Computed values

CdInPS (R3m, rhombohedral), point defect Ni(In) / the study of a defect (r²SCAN+rVV10, along one configuration coordinate) / FWHM of the defect emission band at 300 K: 0.26 eV / defect electron-phonon coupling strength (Huang-Rhys S): 8.5